PBEsol+U run on Zn2Ga2O5 (space group R3m) finished: volume of the conventional unit cell (hexagonal axes) = 296.0 Å³, number of formula units Z = 3
DFT-LDA run on trigonal Al₃Ga₃As₂Sb₄ (space group P3m1, no. 156) finished: unit-cell volume = 316.7 Å³, number of atoms in the cell = 12
rev-vdW-DF2 run on hexagonal InS (space group P6₃/mmc, no. 194) finished: volume of the conventional unit cell = 211.8 Å³, number of atoms in the cell = 8
r2SCAN meta-GGA run on Cs3AlF6 (space group Fm-3m) finished: volume of the unit cell (Z = 4) = 793.7 Å³